We ran r2SCAN+rVV10 on Ba8 Cu8 K1 P8 [R3m] and found that its magnetic moment per formula unit is 0.00 μB.

When Cl1 Mn2 N1 [P3m1] is calculated with DFT-PBE (remark: another spin order may be lower), the magnetic moment per formula unit is 3.64 μB.

When manganese(II) oxide (MnO) [P-43m] is calculated with r2SCAN+U, the magnetic moment per formula unit is 2.5 μB.

When F8 Th1 Ti1 [P4/nbm] is calculated with r2SCAN+rVV10, the magnetic moment per formula unit is 0.00 μB.

We ran DFT-r2SCAN on Mn7 Ti5 [P-3m1] and found that its magnetic moment per formula unit is 7.57 μB.

We ran DFT-r2SCAN on Al1 Ga3 Pu2 [P63/mmc] and found that its magnetic moment per formula unit is 0.00 μB.

We ran optPBE-vdW on F6 Pd1 Ru1 [P-3] (remark: another spin order may be lower) and found that its magnetic moment per formula unit is 0.58 μB.

When Al2 Fe5 Ga1 [P42/mmc] is calculated with DFT-PBEsol (remark: another spin order may be lower), the magnetic moment per formula unit is 4.40 μB.

When YCI [C2/m] is calculated with rev-vdW-DF2, the magnetic moment per formula unit is 0.00 μB.

We ran r2SCAN+rVV10 on Cs1 K1 Se3 [Cmc21] and found that its magnetic moment per formula unit is 0.00 μB.

When Mo13 Sn2 [I4/mmm] is calculated with DFT-r2SCAN, the magnetic moment per formula unit is 0.00 μB.

We ran DFT-PBEsol on MoFePt2 [P4/mmm] (remark: another spin order may be lower) and found that its magnetic moment per formula unit is 3.29 μB.

We ran WC on B2 Co1 Fe1 [I-4m2] and found that its magnetic moment per formula unit is 1.6 μB.

When Cr2 N5 Ti3 [C2/m] is calculated with DFT-PBE (remark: another spin order may be lower), the magnetic moment per formula unit is 3.85 μB.

When lithium gallium hydride (LiGaH4) [P-43m] is calculated with r2SCAN+rVV10, the magnetic moment per formula unit is 0.00 μB.

We ran r2SCAN+rVV10 on La3 N5 P1 [P3m1] and found that its magnetic moment per formula unit is 0.00 μB.

When Mn1 Rh3 Sb4 [C2/m] is calculated with r2SCAN+rVV10, the magnetic moment per formula unit is 0.00 μB.

We ran DFT-r2SCAN on TiTaFeIr [F-43m] and found that its magnetic moment per formula unit is 1.66 μB.

We ran DFT-PBE on Co3 Fe1 [Pm-3m] and found that its magnetic moment per formula unit is 7.16 μB.

We ran DFT-r2SCAN on KBa3Zr2Nb2O12 [P-4m2] and found that its magnetic moment per formula unit is 0.00 μB.

When Hf1 K2 Np1 O6 [Fm-3m] is calculated with r2SCAN+U, the magnetic moment per formula unit is 0.00 μB.

When Mn1 Sn1 Te3 [R3] is calculated with DFT-r2SCAN (remark: another spin order may be lower), the magnetic moment per formula unit is 3.46 μB.

We ran DFT-PBE on Li2MgGe [Fm-3m] and found that its magnetic moment per formula unit is 0.00 μB.

When Ga1 In1 O2 [Amm2] is calculated with r2SCAN+rVV10, the magnetic moment per formula unit is 0.00 μB.